Formula  Symmetry  Functional  Result
ZrMoN  P31m  PBEsol  volume of the conventional unit cell (Z = 3) 121.3 Å³
NiPt2YB  P4/mmm  HISS  unit cell volume 73.96 Å³; number of atoms in the cell 5
NpNaRb2Cl6  P21/c  r2SCAN+rVV10  unit-cell volume (20 atoms) 602.0 Å³; volume per atom 30.10 Å³
ScGe (scandium monogermanide)  P21/m  AM05  unit cell volume 74.66 Å³; number of formula units Z 2; volume per atom 18.67 Å³
half-Heusler NiYSb  -  PBE  unit cell volume 259.5 Å³; number of formula units Z 4
TaVBr6  P-31m  r2SCAN+rVV10  volume of the conventional unit cell (Z = 1) 226.9 Å³; volume per atom 28.36 Å³
Na2HfF6  P-31m  PBEsol  unit cell volume 125.9 Å³; number of atoms in the cell 9; volume per atom 13.99 Å³
Mg3ZnS2Se2  P3m1  MACE-MPA-0 (machine-learned potential)  volume of the conventional unit cell (8 atoms) 195.0 Å³
Cu4Sc3YSi4  C2/m  r2SCAN  unit cell volume 397.6 Å³; number of atoms in the cell 24
TiZr2S3H3I3  Cm  rev-vdW-DF2  cell volume (24 atoms) 456.8 Å³
Mo4Se3Te5  P3m1  rev-vdW-DF2  cell volume V 280.8 Å³; number of formula units Z 1
CSi3  P3m1  PET-OMat-S (machine-learned potential)  unit cell volume (Z = 3) 177.7 Å³; volume per atom 14.81 Å³
HfZrSnTe6  P312  HSE06+D3(BJ)  volume of the unit cell (Z = 1) 260.4 Å³
Cu5Si  P-62m  HISS  cell volume 71.19 Å³; number of formula units Z 1
NiSbO4  I41md  r2SCAN  volume of the unit cell 252.0 Å³; number of atoms in the cell 24
Zr5C2P3  R-3m  MACE-MPA-0 (machine-learned potential)  unit cell volume (hexagonal axes) 479.0 Å³; number of formula units Z 3
AlMgY2  P4/mmm  optB88-vdW  unit cell volume 100.7 Å³; number of atoms in the cell 4; volume per atom 25.18 Å³
Nb2ZrC2  Immm  r2SCAN+SOC  unit cell volume (Z = 2) 141.6 Å³
PbSi5N8  F-43m  PBE+rVV10L  unit cell volume 531.1 Å³; number of atoms in the cell 56
PbHf2KO6  C2/c  r2SCAN  volume of the conventional unit cell 696.7 Å³; number of atoms in the cell 40; volume per atom 17.42 Å³
ZnSe (zinc(II) selenide)  R3m  PBEsol  unit-cell volume (hexagonal axes, 30 atoms) 670.8 Å³
Mo3TiN4  P-3m1  LAK  cell volume V (Z = 1) 81.70 Å³
Pb2SSe2Te  P3m1  SCAN+rVV10  unit cell volume 186.8 Å³; number of formula units Z 1
TiHfN  P4/nmm  r2SCAN  cell volume V 81.91 Å³; number of atoms in the cell 6; volume per atom 13.65 Å³